First-principles data

r2SCAN+rVV10 gives PuCe$_2$Cs$_2$S$_6$ (space group C2/m) a N(E$_F$) of 1.14 per eV per atom.

DFT-r2SCAN predicts that Ba2Mg12In7 (space group P-3) has a N(E$_F$) of 0.46 per eV per atom.

DFT-r2SCAN predicts that Au$_4$CaSb (space group F$\bar{4}$3m) has a N(E$_F$) of 0.40 per eV per atom.

DFT-r2SCAN gives SnZrAu$_2$ (space group P4/mmm) a N(E$_F$) of 0.56 per eV per atom.

DFT-r2SCAN gives Zn$_4$LaCa$_2$Si$_4$ (space group Immm) a N(E$_F$) of 0.38 per eV per atom.

DFT-r2SCAN gives GaZn$_2$Ir$_5$B$_2$ (space group P4/mbm) a N(E$_F$) of 0.22 per eV per atom.

DFT-r2SCAN gives HfSc$_2$As$_3$ (space group I4/mmm) a N(E$_F$) of 0.25 per eV per atom.

DFT-r2SCAN gives HfCo4Au (space group F-43m) a N(E$_F$) of 1.03 per eV per atom.

DFT-r2SCAN gives Ti$_4$ScN$_6$ (space group Cmcm) a N(E$_F$) of 0.15 per eV per atom.

DFT-r2SCAN predicts that Pd$_2$ZrLaSb$_2$ (space group P$\bar{3}$m1) has a N(E$_F$) of 0.21 per eV per atom.

DFT-r2SCAN gives Al$_5$Ag$_5$Ca$_2$ (space group Amm2) a N(E$_F$) of 0.27 per eV per atom.

DFT-r2SCAN gives Al$_2$Zn$_9$Sc$_3$ (space group Immm) a N(E$_F$) of 0.36 per eV per atom.